Calculated properties

NbV4W5 (P4/mmm, no. 123) | PBEsol | unit cell volume (Z = 1) 146.3 Å³ | volume per atom 14.63 Å³
SrCaSi2P4 (I-4, no. 82) | HSEsol | unit cell volume 347.2 Å³ | number of formula units Z 2
In3Ge (I4/mmm) | PBEsol | unit cell volume (8 atoms) 189.1 Å³
Sc2SbAsO8 (P-1, no. 2) | vdW-DF3-opt2 | unit cell volume (Z = 1) 136.5 Å³ | volume per atom 11.37 Å³
Ca3AsCl3 (Pm-3m, no. 221) | r2SCANh | unit cell volume 189.5 Å³ | number of atoms in the cell 7
ZrHf3N4 (I4/mmm, no. 139) | PET-MAD-S 1.6 (machine-learned potential) | unit cell volume 188.2 Å³ | number of formula units Z 2
YO2 (P4_2/mnm, no. 136) | BLYP | unit cell volume 98.91 Å³ | number of formula units Z 2
Cr2ZrCN2 (I4mm, no. 107) | PBEsol | unit cell volume (12 atoms) 118.2 Å³
MgTeO4 (P2_1/c, no. 14) | r²SCAN | unit cell volume 133.8 Å³ | number of atoms in the cell 12 | volume per atom 11.15 Å³
ZnCdO2 (P4/mmm, no. 123) | r2SCAN+D4 | unit cell volume (4 atoms) 45.87 Å³ | volume per atom 11.47 Å³
HfSi5N8 (I-4, no. 82) | PBEsol | unit cell volume 293.2 Å³ | number of atoms in the cell 28
NbRh (Pmma) | r²SCAN | unit cell volume 62.88 Å³ | number of formula units Z 2
Ga2SeO6 (P42/mnm) | r²SCAN | unit cell volume (18 atoms) 173.2 Å³
CrNbN2 (Cm, no. 8) | MACE-MPA-0 (machine-learned potential) | unit cell volume 78.57 Å³ | number of formula units Z 2
cadmium aluminum selenide (Cccm, no. 66) | HSE06 | unit cell volume 679.5 Å³ | number of formula units Z 4
triclinic IrTe2 (P-1) | PBEsol | unit cell volume (15 atoms) 356.5 Å³
RaIn2Sb2 (P-6m2, no. 187) | r2SCAN+rVV10 | unit cell volume 181.9 Å³ | number of atoms in the cell 5 | volume per atom 36.38 Å³
CsHg4Cl5 (I4mm, no. 107) | r2SCAN+rVV10 | unit cell volume (Z = 2) 620.2 Å³ | volume per atom 31.01 Å³
PdAuCoSn2 (P3m1) | r²SCAN | unit cell volume (5 atoms) 90.29 Å³
BaCaW2O8 (I-4) | PET-MAD-S 1.6 (machine-learned potential) | unit cell volume (24 atoms) 357.7 Å³
SrMgIn2O5 (Pnnm, no. 58) | r²SCAN | unit cell volume 469.1 Å³ | number of atoms in the cell 36
Al4GaAs5 (Imm2, no. 44) | r²SCAN | unit cell volume 457.2 Å³ | number of atoms in the cell 20
MgCdZn2O4 (Imm2, no. 44) | MACE-MPA-0 (machine-learned potential) (remark: doubtful: it relaxed to a cell whose proportions differ from the given one's by over 8%) | unit cell volume 369.2 Å³ | number of formula units Z 4
Pd2Au3 (P4/mmm) | LDA | unit cell volume (10 atoms) 157.1 Å³